We ran r2SCAN+SOC on holes in Li2ZrF6 [C2/c] (remark: The holes are so heavy that they may hop rather than move in bands, which the calculation assumes) and found that its Seebeck coefficient S at T = 900 K and doping concentration 1e+18 cm⁻³ is 875 μV/K, its Seebeck coefficient S at T = 900 K and doping concentration 1e+19 cm⁻³ is 676 μV/K, its Seebeck coefficient S at T = 900 K and doping concentration 1e+20 cm⁻³ is 478 μV/K and its Seebeck coefficient S at T = 900 K and doping concentration 1e+21 cm⁻³ is 281 μV/K.

We ran r2SCAN+rVV10 on BaSrAu [P3m1] and found that its CIELAB lightness L* is 85, its redness (a*) is 2, its b* coordinate in CIELAB colour space is 3 and its chroma C* is 3.

We ran r2SCAN+rVV10 on TiN(001) on an orthorhombic perovskite-structured LaScO3(100) substrate (remark: this method failed a lab check: a work of adhesion's change between two substrates) and found that its interface separation energy is 1.06 J/m2, its adhesion energy W_ad (capped at twice the metal's surface energy) is 1.06 J/m2 and its contact angle is 114 degrees.

We ran DFT (r2SCAN) on NdCdPO [R-3m] (remark: 4f levels left out) and found that its distance to the convex hull is 0.0 meV atom⁻¹ and its density ρ is 6.40 g/cc.

We ran HSE06+SOC on electrons as charge carriers in BiCuS2 [Pnma] and found that its Seebeck coefficient S at T = 600 K and doping concentration 1e+18 cm⁻³ is -687 μV/K, its Seebeck coefficient S at T = 600 K and doping concentration 1e+19 cm⁻³ is -490 μV/K, its Seebeck coefficient S at T = 600 K and doping concentration 1e+20 cm⁻³ is -301 μV/K and its Seebeck coefficient S at T = 600 K and doping concentration 1e+21 cm⁻³ is -138 μV/K.

When MgCdTe2 [P-4m2] is calculated with hybrid DFT (HSE06), the V/N is 34.6 Å^3/atom.

When GaTaO4 [P1] is calculated with DFT-PBEsol, the V/N is 12.6 Å^3/atom.

When AlN [F-43m] is calculated with DFT (r2SCAN), the RI is 2.063. When AlN (phase not stated) is measured, the refractive index is 2.2 (single crystal, approximate, nearly constant over 400-600 nm).